DFT results

cubic calcium chloride (CaCl2) in Fm-3m was studied in DFT (PBEsol), where its bulk modulus B0 equals 44 GPa.